Al$_2$TeSe$_4$ (space group I4/m) by LDA => unit-cell volume (14 atoms) 337.4 Å³